First-principles data

At the r2SCAN level, La2PdCu4Ga3 (P-4m2) shows a Vzz(La) of -4.14 ×10²¹ V/m², a ηQ(La) of 0.23, a size of the La NMR quadrupolar coupling CQ of 20.6 MHz, a highest La NQR frequency of 4.39 MHz, a Vzz(Pd) of 7.17 ×10²¹ V/m² and a ηQ(Pd) of 0.00.
According to r2SCAN, PbCa2Rb3F9 (P-3m1, trigonal) has a Vzz(Ca) of 0.25 ×10²¹ V/m², a ηQ(Ca) of 0.00, a size of the Ca NMR quadrupolar coupling CQ of 0.243 MHz, a highest Ca NQR frequency of 0.052 MHz, a Vzz(Pb) of -2.89 ×10²¹ V/m² and a ηQ(Pb) of 0.00.
According to r2SCAN, AlWV (Cmcm, orthorhombic) has a Vzz(V) of 3.94 ×10²¹ V/m², a ηQ(V) of 0.48, a size of the V NMR quadrupolar coupling CQ of 4.95 MHz, a highest V NQR frequency of 1.04 MHz, a Vzz(W) of 11.7 ×10²¹ V/m² and a ηQ(W) of 0.26.
According to r2SCAN, apatite-type Ba5P3O12F has a Vzz(P) of 0.29 ×10²¹ V/m², a ηQ(P) of 0.07, a Vzz(F) of 0.117 ×10²¹ V/m² and a ηQ(F) of 0.00.
At the r2SCAN+rVV10 level, Ga2InCl7 (Pna2_1, orthorhombic) shows a Vzz(In) of 1.80 ×10²¹ V/m², a ηQ(In) of 0.99, a size of the In NMR quadrupolar coupling CQ of 33.7 MHz and a highest In NQR frequency of 5.13 MHz.
According to r2SCAN, CoCN2 (P6_3/mmc, hexagonal) has a Vzz(Co) of 11.0 ×10²¹ V/m², a ηQ(Co) of 0.00, a size of the Co NMR quadrupolar coupling CQ of 111 MHz, a highest Co NQR frequency of 23.9 MHz, a Vzz(C) of -3.79 ×10²¹ V/m² and a ηQ(C) of 0.00.
According to r2SCAN, PdRh2Ge2 (P4/mbm, tetragonal) has a Vzz(Ge) of -7.14 ×10²¹ V/m², a ηQ(Ge) of 0.95, a size of the Ge NMR quadrupolar coupling CQ of 33.9 MHz and a highest Ge NQR frequency of 5.21 MHz.
According to r2SCAN+rVV10, CsKNaAs (P-3m1) has a Vzz(Cs) of -0.39 ×10²¹ V/m², a ηQ(Cs) of 0.00, a size of the Cs NMR quadrupolar coupling CQ of 0.033 MHz, a highest Cs NQR frequency of 0.007 MHz, a Vzz(K) of -0.75 ×10²¹ V/m² and a ηQ(K) of 0.00.
According to r2SCAN, Pd3BaF9 (C222_1, orthorhombic) has a Vzz(Ba) of -11.5 ×10²¹ V/m², a ηQ(Ba) of 0.29, a size of the Ba NMR quadrupolar coupling CQ of 65.9 MHz and a highest Ba NQR frequency of 33.4 MHz.
According to r2SCAN, FeHf4P (P4/mcc, tetragonal) has a Vzz(P) of 7.23 ×10²¹ V/m² and a ηQ(P) of 0.00.
At the r2SCAN+rVV10 level, C30H28N2O4 (P-1, triclinic) shows a Vzz(N) of -7.43 ×10²¹ V/m², a ηQ(N) of 0.16, a size of the N NMR quadrupolar coupling CQ of 3.67 MHz and a highest N NQR frequency of 2.90 MHz.
At the r2SCAN level, Zn3PdLa (P6_3/mmc, hexagonal) shows a Vzz(La) of 0.80 ×10²¹ V/m², a ηQ(La) of 0.00, a size of the La NMR quadrupolar coupling CQ of 3.99 MHz, a highest La NQR frequency of 0.855 MHz, a Vzz(Pd) of -3.47 ×10²¹ V/m² and a ηQ(Pd) of 0.00.
At the r2SCAN level, Al2CrZr6 (P-62m, hexagonal) shows a Vzz(Cr) of 4.57 ×10²¹ V/m², a ηQ(Cr) of 0.11, a size of the Cr NMR quadrupolar coupling CQ of 16.6 MHz, a highest Cr NQR frequency of 8.30 MHz, a Vzz(Al) of 3.20 ×10²¹ V/m² and a ηQ(Al) of 0.02.
According to r2SCAN, NiPd14Zn (Amm2) has a Vzz(Ni) of -3.00 ×10²¹ V/m², a ηQ(Ni) of 0.07, a size of the Ni NMR quadrupolar coupling CQ of 11.8 MHz, a highest Ni NQR frequency of 5.89 MHz, a Vzz(Zn) of -1.74 ×10²¹ V/m² and a ηQ(Zn) of 0.49.
According to r2SCAN+U, Ni2CuAgF8 (Cmmm, orthorhombic) has a Vzz(Ag) of 26.8 ×10²¹ V/m², a ηQ(Ag) of 0.23, a Vzz(Cu) of -30.4 ×10²¹ V/m², a ηQ(Cu) of 0.01, a size of the Cu NMR quadrupolar coupling CQ of 162 MHz and a highest Cu NQR frequency of 80.8 MHz.
According to r2SCAN+rVV10, PuY3Tl4Se8 (R-3m, rhombohedral) has a Vzz(Y) of 1.00 ×10²¹ V/m² and a ηQ(Y) of 0.27.
According to r2SCAN, FePrGe3 (I4mm, tetragonal) has a Vzz(Fe) of 0.43 ×10²¹ V/m² and a ηQ(Fe) of 0.00.
At the r2SCAN level, Au3AgMg2 (C2/m, monoclinic) shows a Vzz(Ag) of -5.74 ×10²¹ V/m² and a ηQ(Ag) of 0.30.
According to r2SCAN, Chevrel-phase Mo6LaS8 has a Vzz(La) of -13.0 ×10²¹ V/m², a ηQ(La) of 0.00, a size of the La NMR quadrupolar coupling CQ of 64.6 MHz, a highest La NQR frequency of 13.8 MHz, a Vzz(Mo) of -3.28 ×10²¹ V/m² and a ηQ(Mo) of 0.70.
According to r2SCAN, Y3AuIn2 (P4/mmm) has a Vzz(In) of -8.88 ×10²¹ V/m², a ηQ(In) of 0.00, a size of the In NMR quadrupolar coupling CQ of 166 MHz and a highest In NQR frequency of 27.6 MHz.
According to r2SCAN, NaKO (P4/nmm, tetragonal) has a Vzz(K) of -0.76 ×10²¹ V/m², a ηQ(K) of 0.00, a size of the K NMR quadrupolar coupling CQ of 1.11 MHz, a highest K NQR frequency of 0.557 MHz, a Vzz(Na) of 0.37 ×10²¹ V/m² and a ηQ(Na) of 0.00.
According to r2SCAN, GaY8As3Se4 (R-3m, rhombohedral) has a Vzz(Ga) of -0.10 ×10²¹ V/m², a ηQ(Ga) of 0.00, a size of the Ga NMR quadrupolar coupling CQ of 0.410 MHz, a highest Ga NQR frequency of 0.205 MHz, a Vzz(As) of 1.43 ×10²¹ V/m² and a ηQ(As) of 0.83.
According to r2SCAN, Sr2ZnSnS5 (Cmc21) has a Vzz(Zn) of 6.95 ×10²¹ V/m², a ηQ(Zn) of 0.56, a size of the Zn NMR quadrupolar coupling CQ of 20.5 MHz, a highest Zn NQR frequency of 5.83 MHz, a Vzz(Sn) of -8.42 ×10²¹ V/m² and a ηQ(Sn) of 0.36.
According to r2SCAN, Pt5Rh6Ni (Immm, orthorhombic) has a Vzz(Ni) of -2.79 ×10²¹ V/m², a ηQ(Ni) of 0.13, a size of the Ni NMR quadrupolar coupling CQ of 10.9 MHz and a highest Ni NQR frequency of 5.49 MHz.